We ran DFT-PBEsol on rhombohedral BaTiO3 (R3m) and found that its unit-cell volume (hexagonal axes) is 192.8 Å³ and its number of formula units Z is 3.
We ran r2SCAN+U on Li2CrO3 (C2/m) and found that its unit-cell volume (Z = 4) is 200.6 Å³.
When Ag2TiSTe2 (Cmc21) is calculated with DFT (r2SCAN) (remark: doubtful: a reported test of magnetic order or of stability may not show what is said of it), the unit-cell volume (Z = 4) is 578.7 Å³ and the volume per atom is 24.11 Å³.
We ran DFT-PBE on TaWGe2Si2 (Cm) and found that its unit-cell volume is 182.1 Å³ and its number of formula units Z is 2.
When Li5InS4 (P21/m) is calculated with r2SCANh, the unit-cell volume (Z = 2) is 355.6 Å³.
When Ba2Cu3O5 (Immm) is calculated with DFT (r2SCAN), the unit-cell volume (Z = 2) is 275.9 Å³.
When YAl3O6 (R3) is calculated with SCAN+rVV10, the unit-cell volume (hexagonal axes, 30 atoms) is 285.0 Å³.
When Ge2BiGaTe5 (P3m1) is calculated with DFT (LDA), the unit-cell volume is 244.4 Å³ and the number of formula units Z is 1.
When MgCuGaSe3 (Cm) is calculated with DFT-PBEsol, the unit-cell volume is 276.6 Å³ and the number of formula units Z is 2.
When VFeCoAg (Pmmm) is calculated with DFT (LDA) (remark: doubtful), the unit-cell volume (4 atoms) is 47.54 Å³.
We ran PET-OMAD-S+D3(BJ) (machine-learned potential) on β-Sn3N4 and found that its unit-cell volume is 228.2 Å³ and its number of atoms in the cell is 14.
We ran DFT-PBEsol on NbMoNi4Al2 (P4/mmm) and found that its unit-cell volume (8 atoms) is 101.8 Å³.
We ran MACE-MPA-0 (machine-learned potential) on KInP2S7 (C2) and found that its unit-cell volume is 582.6 Å³ and its number of formula units Z is 2.
When BiCuF6 (C2/m) is calculated with DFT (r2SCAN), the unit-cell volume is 207.4 Å³ and the number of atoms in the cell is 16.
When LaMnMg2 (P4/mmm) is calculated with DFT-PBEsol, the unit-cell volume is 90.41 Å³, the number of formula units Z is 1 and the volume per atom is 22.60 Å³.
When MoIr5 (Cmmm) is calculated with GAM, the unit-cell volume (12 atoms) is 173.7 Å³ and the volume per atom is 14.48 Å³.
When CdFeS2 (R-3m) is calculated with DFT (r2SCAN), the unit-cell volume (hexagonal axes) is 216.6 Å³ and the number of formula units Z is 3.
We ran PBE+U on NaNiF3 (Pm-3m) and found that its unit-cell volume (Z = 1) is 64.70 Å³.
We ran DFT (r2SCAN) on Co7Pd (Fm-3m) and found that its unit-cell volume (Z = 4) is 366.7 Å³.
We ran PET-OMat-S (machine-learned potential) on wurtzite CdS and found that its unit-cell volume (4 atoms) is 104.7 Å³.
When CaTaO3 (Imma) is calculated with MACE-MPA-0 (machine-learned potential), the unit-cell volume (Z = 4) is 252.5 Å³ and the volume per atom is 12.62 Å³.
We ran PET-OMat-S (machine-learned potential) on Hf3RuCd2 (P4/mmm) and found that its unit-cell volume is 120.0 Å³, its number of atoms in the cell is 6 and its volume per atom is 19.99 Å³.
We ran PBEsol+D3(BJ)-ATM on UAgGa (P63/mmc) and found that its unit-cell volume is 108.2 Å³, its number of formula units Z is 2 and its volume per atom is 18.04 Å³.
When GdCuHg30Se8S24 (Cm) is calculated with r2SCAN+rVV10, the unit-cell volume (Z = 2) is 3361 Å³.